Calculated properties

* SnV2Cl6 (C2/m): r2SCAN+U+rVV10 V-site μ_spin magnitude (incl. SOC) 2.49 Bohr magnetons
* SrNi3Ir2 (Cmcm): DFT (r2SCAN) Ir-site μ_spin magnitude (incl. SOC) 0.29 Bohr magnetons, total spin moment M_spin with spin–orbit coupling (SOC) 2.04 μB per formula unit
* PuCaLiO₅ (C2/c): DFT (r2SCAN) Pu-site μ_spin magnitude (incl. SOC) 0.98 Bohr magnetons
* Cs3Tl3CuBr8 (C2/m): r2SCAN+rVV10 Cu-site μ_spin magnitude (incl. SOC) 0.51 Bohr magnetons
* Fe₃Ta₂Sc (P4/mmm): DFT (r2SCAN) Fe-site μ_spin magnitude (incl. SOC) 1.37 Bohr magnetons
* RuTlNaBr₆ (C2): r2SCAN+rVV10 Ru-site μ_spin magnitude (incl. SOC) 1.33 Bohr magnetons
* Co₅Fe₆WY (Imm2): DFT (r2SCAN) Y-site μ_spin magnitude (incl. SOC) 0.23 Bohr magnetons, W-site μ_spin magnitude (incl. SOC) 0.30 Bohr magnetons, total spin moment M_spin with spin–orbit coupling (SOC) 23.37 μB per formula unit
* RhBiCaO₆ (P3̄1c): DFT (r2SCAN) Rh-site μ_spin magnitude (incl. SOC) 0.86 Bohr magnetons
* Co3Sb4O6F6 (R3): r2SCAN+U Co-site μ_spin magnitude (incl. SOC) 2.62 Bohr magnetons
* ScHf2Ir4Zn (R-3m): DFT (r2SCAN) Ir-site μ_spin magnitude (incl. SOC) 0.17 Bohr magnetons, total spin moment M_spin with spin–orbit coupling (SOC) 0.60 μB per formula unit
* IrKCl₆ (F4̄3m): r2SCAN+rVV10 Ir-site μ_spin magnitude (incl. SOC) 0.72 Bohr magnetons, total spin moment M_spin with spin–orbit coupling (SOC) 1.57 μB per formula unit
* UAuPb₂S₅ (Cmc2₁): r2SCAN+rVV10 U-site μ_spin magnitude (incl. SOC) 1.10 Bohr magnetons
* Co14NiPt (Amm2): DFT (r2SCAN) Co-site μ_spin magnitude (incl. SOC) 1.93 Bohr magnetons, Ni-site μ_spin magnitude (incl. SOC) 0.78 Bohr magnetons, Pt-site μ_spin magnitude (incl. SOC) 0.41 Bohr magnetons, total spin moment M_spin with spin–orbit coupling (SOC) 26.20 μB per formula unit
* VPdTe₅ (Cmcm): r2SCAN+rVV10 V-site μ_spin magnitude (incl. SOC) 0.98 Bohr magnetons
* PtNi₃N (Pm3̄m): DFT (r2SCAN) Ni-site μ_spin magnitude (incl. SOC) 0.37 Bohr magnetons, Pt-site μ_spin magnitude (incl. SOC) 0.25 Bohr magnetons, total spin moment M_spin with spin–orbit coupling (SOC) 1.36 μB per formula unit
* PuIn₂FeO₈ (Cmmm): r2SCAN+U Fe-site μ_spin magnitude (incl. SOC) 3.89 Bohr magnetons, Pu-site μ_spin magnitude (incl. SOC) 1.27 Bohr magnetons
* AcCoCsF₆ (Imma): r2SCAN+U Co-site μ_spin magnitude (incl. SOC) 2.63 Bohr magnetons
* VPd5Pt6 (Immm): DFT (r2SCAN) V-site μ_spin magnitude (incl. SOC) 0.49 Bohr magnetons, total spin moment M_spin with spin–orbit coupling (SOC) 0.28 μB per formula unit
* SnNiCoMg (F4̄3m): DFT (r2SCAN) Co-site μ_spin magnitude (incl. SOC) 1.37 Bohr magnetons, Ni-site μ_spin magnitude (incl. SOC) 0.28 Bohr magnetons, total spin moment M_spin with spin–orbit coupling (SOC) 1.44 μB per formula unit
* Pt₃PdCo₄ (C2/m): DFT (r2SCAN) Co-site μ_spin magnitude (incl. SOC) 2.13 Bohr magnetons, Pd-site μ_spin magnitude (incl. SOC) 0.27 Bohr magnetons, total spin moment M_spin with spin–orbit coupling (SOC) 9.22 μB per formula unit
* Pt₂CoHf (I4/mmm): DFT (r2SCAN) Co-site μ_spin magnitude (incl. SOC) 1.90 Bohr magnetons, total spin moment M_spin with spin–orbit coupling (SOC) 1.79 μB per formula unit
* Al₃FeTa₂ (P6₃/mmc): DFT (r2SCAN) Fe-site μ_spin magnitude (incl. SOC) 2.20 Bohr magnetons
* PuLi₆O₆ (R3̄m): DFT (r2SCAN) Pu-site μ_spin magnitude (incl. SOC) 1.83 Bohr magnetons
* SnNiGdLi (F4̄3m): DFT (r2SCAN) Gd-site μ_spin magnitude (incl. SOC) 7.06 Bohr magnetons
* K₄NpO₁₀S₂Cl (P2/c): r2SCAN+U Np-site μ_spin magnitude (incl. SOC) 1.47 Bohr magnetons, total spin moment M_spin with spin–orbit coupling (SOC) 1.90 μB per formula unit
* FeMnW (Imma): DFT (r2SCAN) Fe-site μ_spin magnitude (incl. SOC) 2.12 Bohr magnetons
* PuYO₄ (P4/mmm): r2SCAN+U Pu-site μ_spin magnitude (incl. SOC) 2.77 Bohr magnetons, total spin moment M_spin with spin–orbit coupling (SOC) 2.86 μB per formula unit
* HfFe₂Si (Cmcm): DFT (r2SCAN) Fe-site μ_spin magnitude (incl. SOC) 2.31 Bohr magnetons
* Fr2KPuBr6 (Fm-3m): r2SCAN+U Pu-site μ_spin magnitude (incl. SOC) 4.62 Bohr magnetons, total spin moment M_spin with spin–orbit coupling (SOC) 4.85 μB per formula unit
* NpLaRb₂S₄ (P2/m): r2SCAN+rVV10 Np-site μ_spin magnitude (incl. SOC) 3.52 Bohr magnetons
* CrMoTa₆ (I4/mmm): DFT (r2SCAN) Cr-site μ_spin magnitude (incl. SOC) 1.53 Bohr magnetons, total spin moment M_spin with spin–orbit coupling (SOC) 1.36 μB per formula unit
* NpNiAg₂O₆ (R3̄): r2SCAN+U Ni-site μ_spin magnitude (incl. SOC) 1.59 Bohr magnetons, Np-site μ_spin magnitude (incl. SOC) 0.20 Bohr magnetons, total spin moment M_spin with spin–orbit coupling (SOC) 1.05 μB per formula unit